Simulation summary

compound; space group; case; method; remark; result
SrLaAuSe3; Cmcm; -; r²SCAN+SOC; -; "valence split off energy 0.16 eV; valence spin splitting 0.00 meV; valence spin splitting coefficient α 0.00 eV Å; conduction spin splitting 0.00 meV; conduction spin splitting coefficient α 0.00 eV Å"
Sr contact to GaAs (110); -; -; DFT-r2SCAN; -; interface energy -2.38 J/m²
C12H6KN4O2S(010) surface; P2_1/m; O-terminated, with KC12N4H6S beneath, from the bulk band edges; DFT-HSE06; -; surface ionization energy 5.2 eV
HfW2C2; R-3m; B atom occupying a C lattice site, sublattice concentration 1/14; DFT-PBEsol; -; density of states within about 0.4 eV of the Fermi level 0.417 states/eV per atom
film of cubic Rh (110) on orthorhombic InGaN2 (100) [wurtzite (11-20)]; -; -; r²SCAN+rVV10; this method failed a lab check: work of separation; work of separation 2.80 J/m²
Sc4Rh2CuZn; R-3m; neutral Sc vacancy (8-fold site), calculated in a cell of 32 atoms; DFT-r2SCAN; -; "mean outward shift of the defect site's first shell of neighbours -0.414 Å; largest shift of a host atom 1.141 Å"
NaCaSi4; R3m; -; DFT-r2SCAN; -; bulk modulus 52 GPa
Sr2MgPt4Al3; P-4m2; -; DFT-r2SCAN; -; energy of formation -1.0 eV per atom
TiIrPdGa; I-4m2; -; DFT-r2SCAN; -; "unscreened plasma energy of free electrons 1.75 eV; least unscreened plasma energy over polarisations 1.49 eV; lowest plasmon 13.84 eV; sunlight absorbed by an opaque piece 45 %; daylight through a 10 nm film 18 %; width of hyperbolic range 0.00 eV"
La2Ir; Cmc2_1; -; DFT-r2SCAN; -; "energy above hull 45 meV/atom; cohesive energy 5.63 eV/atom; density 8.88 g/cm³; formation energy with spin-orbit coupling -0.618 eV/atom"
film of cubic CaF2 (110) on hexagonal MoN (10-10); -; -; r²SCAN+rVV10; "an idealized interface; this method failed its lab check"; "inverse interface capacitance with frozen ions 3.4 m²/F; added equivalent oxide thickness with frozen ions 1.2 Å"
Zn2Co3O8; P-1; -; r²SCAN+U; -; "mean on site force constant (Zn) 141 N/m; mean on site force constant (Co) 545 N/m; mean on site force constant (O) 251 N/m"
Cs2Li2HfSe4; C222; -; r²SCAN+rVV10; -; "energy above hull 16 meV/atom; cohesive energy 4.02 eV/atom; density 4.60 g/cm³; formation energy with spin-orbit coupling -1.540 eV/atom"
CuIn2AsTe2; Imm2; -; DFT-HSE06; -; computed least direct gap 0.52 eV
ordered LaCu2Ge1.5Si0.5; P-4m2; -; DFT-r2SCAN; -; energy of formation -0.6 eV per atom
PaSiO4; I41/amd; -; DFT-r2SCAN; -; "hole mass (in the ab plane) 26 m_e; hole mass (along c) 9.6 m_e"
In2CrZr2S6; C2/m; -; DFT-r2SCAN; -; distance to the next valence band of its spin 0.53 eV
K4Be4AsP3; Imm2; -; SOGGA11; -; mean electron mass 0.32 electron masses
ordered Hf0.875Ti0.125O2; P-1; -; DFT-r2SCAN; -; energy of formation -3.7 eV per atom
Eu(SH)I; P63mc; -; r²SCAN+rVV10; -; "nearest neighbours (H–S) 1.34 Å; nearest neighbours (Eu–S) 2.90 Å; nearest neighbours (H–I) 3.12 Å"
film of cubic Cu3Au (100) on cubic Cu (100), fit 3; -; -; r²SCAN+rVV10; -; "work of separation 4.22 J/m²; shortest distance across 2.50 Å; contact potential 0.0315 eV"
MnV4Se8; F-43m; -; DFT-r2SCAN; -; "nearest neighbours (Mn–Se) 2.45 Å; nearest neighbours (V–Se) 2.46 Å"
IrPtAl2; Cmmm; -; DFT-r2SCAN; -; "elastic constant (C11) 454 GPa; elastic constant (C12) 165 GPa; elastic constant (C13) 93.6 GPa; elastic constant (C22) 301 GPa; elastic constant (C23) 198 GPa; elastic constant (C33) 391 GPa"
Sc3Te; P2_1/m; -; DFT-r2SCAN; -; states at Fermi level with spin-orbit coupling 0.55 per eV per atom